First-principles data

ordered Ge0.25Si0.75 (space group Fmm2)
functional: RPBE
cell volume V (16 atoms): 367.0 Å³

Mn3Pt2Ni5 (space group Pmmm)
functional: MACE-MPA-0 (machine-learned potential)
remark: doubtful: it relaxed to a cell whose proportions differ from the given one's by over 8%
volume of the conventional unit cell (10 atoms): 127.5 Å³

Ag4Ni2TeO7 (space group C2)
functional: r2SCAN+U
volume of the unit cell (28 atoms): 385.6 Å³

SnGeSi4 (space group Imm2)
functional: PET-OMat-S (machine-learned potential)
conventional cell volume: 278.5 Å³
number of atoms in the cell: 12

Y2ZrZn3 (space group P-3m1)
functional: DFT-PBEsol
unit cell volume: 122.0 Å³
number of formula units Z: 1

orthorhombic ZnGeN2
functional: WC
unit cell volume (16 atoms): 183.5 Å³
volume per atom: 11.47 Å³

Cu2ZnSiTeS3 (space group Cm)
functional: r2SCAN+rVV10
conventional cell volume (16 atoms): 313.3 Å³

ZnFeSnO4 (space group Imma)
functional: r2SCAN+U
cell volume: 329.3 Å³
number of atoms in the cell: 28
volume per atom: 11.76 Å³

Rh2TiGa (space group Fm-3m)
functional: DFT (r2SCAN)
conventional cell volume: 224.8 Å³
number of formula units Z: 4

Ba4Ti3Si3O16 (space group Pc)
functional: DFT (r2SCAN)
conventional cell volume: 785.2 Å³
number of atoms in the cell: 52

ZnSeO3 (space group Pnma)
functional: DFT (r2SCAN)
cell volume (20 atoms): 229.2 Å³

ordered Sr0.5Ca0.5ZrO3 (space group Imm2)
functional: rigid-ion Morse (force field)
volume of the conventional unit cell: 272.6 Å³
number of atoms in the cell: 20
volume per atom: 13.63 Å³